## Sc3PdPt2In3 (space group #189)
r²SCAN results
quadrupole coupling size (Pd): 80.3 MHz
highest NQR line (Pd): 24.1 MHz
field gradient Vzz (In): 8.40 ×10²¹ V/m²
field gradient's asymmetry (In): 0.52
quadrupole coupling size (In): 157 MHz
highest NQR line (In): 25.6 MHz

## CoNiB2 (space group #38)
r²SCAN results
quadrupole coupling size (Ni): 10.3 MHz
highest NQR line (Ni): 5.15 MHz

## C12H10N2PtS2 (space group #15)
r2SCAN+rVV10 results
quadrupole coupling size (S): 25.5 MHz
highest NQR line (S): 13.4 MHz

## VPd6In (space group #123)
r²SCAN results
quadrupole coupling size (In): 36.9 MHz
highest NQR line (In): 6.15 MHz

## TaCoNi14 (space group #38)
r²SCAN results
quadrupole coupling size (Co): 14.5 MHz
highest NQR line (Co): 3.09 MHz

## Sc3Co2NiSn3 (space group P-62m)
r²SCAN results
quadrupole coupling size (Co): 84.7 MHz
highest NQR line (Co): 18.1 MHz
field gradient Vzz (Ni): 4.84 ×10²¹ V/m²
field gradient's asymmetry (Ni): 0.00
quadrupole coupling size (Ni): 19.0 MHz
highest NQR line (Ni): 9.49 MHz

## Ba2AlCrTe5 (space group #36)
r2SCAN+rVV10 results
quadrupole coupling size (Cr): 2.04 MHz
highest NQR line (Cr): 1.16 MHz

## CaAg2AlS4 (space group #121)
r²SCAN results
quadrupole coupling size (S): 13.6 MHz
highest NQR line (S): 7.66 MHz

## Ni5GeB (space group #123)
r²SCAN results
quadrupole coupling size (B): 0.229 MHz
highest NQR line (B): 0.114 MHz

## KBa4Sb3O (space group #140)
r2SCAN+rVV10 results
quadrupole coupling size (Ba): 45.5 MHz
highest NQR line (Ba): 26.2 MHz
field gradient Vzz (O): -0.29 ×10²¹ V/m²
field gradient's asymmetry (O): 0.00
quadrupole coupling size (O): 0.177 MHz
highest NQR line (O): 0.053 MHz

## Cs2BaZnBi2 (space group #26)
r2SCAN+rVV10 results
quadrupole coupling size (Zn): 28.8 MHz
highest NQR line (Zn): 8.61 MHz

## TiV6Al (space group #38)
r²SCAN results
quadrupole coupling size (Al): 2.61 MHz
highest NQR line (Al): 0.725 MHz

## Y5RuPd2 (space group #55)
r²SCAN results
quadrupole coupling size (Pd): 45.6 MHz
highest NQR line (Pd): 13.4 MHz

## PdPtCu2 (space group #123)
r²SCAN results
quadrupole coupling size (Cu): 0.228 MHz
highest NQR line (Cu): 0.114 MHz

## Ni5GeAs2 (space group Immm)
r²SCAN results
quadrupole coupling size (As): 79.2 MHz
highest NQR line (As): 40.5 MHz

## Sr2CaPd3As4 (space group #115)
r²SCAN results
quadrupole coupling size (Ca): 0.182 MHz
highest NQR line (Ca): 0.039 MHz

## Gd2MnSbO7 (space group #74)
r2SCAN+U results
quadrupole coupling size (Sb): 197 MHz
highest NQR line (Sb): 57.8 MHz

## K2MnU2Te6 (space group C2/m)
r2SCAN+rVV10 results
quadrupole coupling size (Mn): 1.70 MHz
highest NQR line (Mn): 0.469 MHz

## Sc2ZrN3 (space group Immm)
r²SCAN results
quadrupole coupling size (Zr): 1.87 MHz
highest NQR line (Zr): 0.518 MHz

## BiMn2Se4 (space group #63)
r²SCAN results
quadrupole coupling size (Mn): 20.0 MHz
highest NQR line (Mn): 5.98 MHz

## GdCoIn5 (space group #123)
r²SCAN results
quadrupole coupling size (Co): 6.60 MHz
highest NQR line (Co): 1.35 MHz

## SrAu10Ge2 (space group Fmmm)
r²SCAN results
quadrupole coupling size (Ge): 19.0 MHz
highest NQR line (Ge): 2.95 MHz

## Sc2Hf3ZrN6 (space group #12)
r²SCAN results
quadrupole coupling size (Zr): 1.28 MHz
highest NQR line (Zr): 0.340 MHz

## Sr2Mg(BO3)2 (space group #12)
r²SCAN results
quadrupole coupling size (Mg): 4.63 MHz
highest NQR line (Mg): 1.29 MHz
field gradient Vzz (B): 2.70 ×10²¹ V/m²
field gradient's asymmetry (B): 0.04
quadrupole coupling size (B): 2.65 MHz
highest NQR line (B): 1.33 MHz

## (NH4)3Zr2(SO4)F9·2H2O (space group C2/m)
r2SCAN+rVV10 results
quadrupole coupling size (S): 1.07 MHz
highest NQR line (S): 0.572 MHz

## Ba2CuIO6 (space group #139)
r²SCAN results
quadrupole coupling size (Cu): 7.48 MHz
highest NQR line (Cu): 3.74 MHz
field gradient Vzz (I): 1.14 ×10²¹ V/m²
field gradient's asymmetry (I): 0.00
quadrupole coupling size (I): 18.9 MHz
highest NQR line (I): 5.67 MHz

## ScMgSn2 (space group #139)
r²SCAN results
quadrupole coupling size (Mg): 4.70 MHz
highest NQR line (Mg): 1.41 MHz
field gradient Vzz (Sn): -16.4 ×10²¹ V/m²
field gradient's asymmetry (Sn): 0.00

## Sc4CuAu2Ga (space group #166)
r²SCAN results
quadrupole coupling size (Ga): 1.78 MHz
highest NQR line (Ga): 0.889 MHz

## Ti2AuB2 (space group Cmmm)
r²SCAN results
quadrupole coupling size (B): 0.597 MHz
highest NQR line (B): 0.305 MHz

## Ca2MgPoO6 (space group #14)
r²SCAN results
quadrupole coupling size (Mg): 1.21 MHz
highest NQR line (Mg): 0.355 MHz
field gradient Vzz (Po): -3.69 ×10²¹ V/m²
field gradient's asymmetry (Po): 0.74

## C14H12CuN2O8S2 (space group #2)
r2SCAN+rVV10 results
quadrupole coupling size (Cu): 81.1 MHz
highest NQR line (Cu): 40.8 MHz
field gradient Vzz (S): 2.89 ×10²¹ V/m²
field gradient's asymmetry (S): 0.72
quadrupole coupling size (S): 4.86 MHz
highest NQR line (S): 2.63 MHz

## TlCdO(AsO4) (space group #15)
r²SCAN results
quadrupole coupling size (As): 21.0 MHz
highest NQR line (As): 11.0 MHz